crystal	symmetry	theory	result
PdAl2	P-62m	HSE03	unit cell volume 135.9 Å³; number of formula units Z 3
CuIn3Sb2Te2	P-4m2	r²SCAN+rVV10	unit cell volume 257.9 Å³; number of formula units Z 1
PtLi7	Fm-3m	MS-B86bl	volume of the unit cell (Z = 4) 502.4 Å³
ZrTiB4	P6/mmm	r2SCAN meta-GGA	unit cell volume (6 atoms) 56.34 Å³; volume per atom 9.390 Å³
TiV2O6	P4_2/mnm	r²SCAN+U	unit cell volume (Z = 2) 180.5 Å³
Bi4Se5S	Pm	PET-OMat-S+D3(BJ) (machine-learned potential)	unit cell volume 279.2 Å³; number of formula units Z 1; volume per atom 27.92 Å³
V2PtN	P63/mmc	r2SCAN meta-GGA	volume of the conventional unit cell (Z = 2) 92.72 Å³
Ni3Al4	C2/m	DFT (PBEsol)	conventional cell volume 196.4 Å³; number of formula units Z 2